Calculated properties

formula  symmetry  theory  remark  B/G ratio  longitudinal acoustic velocity [km/s]  v_t [km/s]  average elastic wave velocity v_m [km/s]  Debye characteristic temperature [K]  κ_ph,min [W m-1 K-1]
ScYPTe  #160  r²SCAN  metallic, and in good metals electrons carry most of the heat  1.49  5.45  3.25  3.59  371  0.80
Cs4K2SbAs  P-6m2  r2SCAN+rVV10  -  1.91  2.43  1.35  1.50  125  0.22
CrMnSbF6  #15  r2SCAN+U  -  3.65  4.10  1.84  2.07  243  0.67
ZnPt9Mg2  #123  r²SCAN  metallic, and in good metals electrons carry most of the heat  2.59  4.34  2.19  2.46  296  0.80
CrNiAgF6  #163  r2SCAN+U  -  3.18  4.31  2.03  2.28  285  0.82
AlIr2La2  #71  r²SCAN  metallic, and in good metals electrons carry most of the heat  4.13  3.67  1.57  1.77  187  0.48
Co4ZrGe6  #121  r²SCAN  metallic, and in good metals electrons carry most of the heat  2.75  5.35  2.65  2.97  361  0.99
cesium hexafluorogermanate  #225  r²SCAN  -  2.70  2.59  1.29  1.45  158  0.39
Ag2YbSi2  #139  r²SCAN  metallic, and in good metals electrons carry most of the heat  1.94  4.42  2.45  2.73  307  0.74
Ti2ScYGe2  #99  r²SCAN  metallic, and in good metals electrons carry most of the heat  1.58  5.84  3.42  3.79  417  0.96
MnBi6Te10  #166  r2SCAN+rVV10  -  1.68  2.73  1.57  1.75  161  0.31
TiZr2Pb3O9  #8  r²SCAN  -  2.58  4.87  2.46  2.76  341  0.94
Fe5GaAl4  P4/mmm  r²SCAN  metallic, and in good metals electrons carry most of the heat  1.73  6.49  3.71  4.12  524  1.4
HfNiSr2S5  #36  r²SCAN  -  1.94  4.30  2.38  2.65  280  0.63
Al2Th  #227  r²SCAN  metallic, and in good metals electrons carry most of the heat  1.47  4.72  2.82  3.12  333  0.74
ZnSr2Te2F2  #115  r²SCAN  -  1.83  4.04  2.27  2.53  261  0.57